First-principles data

* Al7InAs7Sb [Cm, #8]: RS-DDH theoretical widest gap near the Fermi level 1.777 eV, theoretical gap between filled and empty levels 1.777 eV
* RuGd7I12 [R-3, #148], Br-for-I substitution (Br_I) (site 2 of 2), 8.33% Br: hybrid DFT (HSE06) theoretical widest gap near the Fermi level 0.586 eV, theoretical gap between filled and empty levels 0.000 eV, net spin moment of the cell 52 μB, largest spin moment on one atom 7.126 μB
* silver hexafluorotitanate (Ag2TiF6) [P-31m, #162]: RS-DDH theoretical widest gap near the Fermi level 5.536 eV, theoretical gap between filled and empty levels 5.536 eV
* LaBaF5 [C2/c, #15], K-for-Ba substitution (K_Ba), 1 in 6: DFT (r2SCAN) theoretical widest gap near the Fermi level 7.435 eV, theoretical gap between filled and empty levels 0.000 eV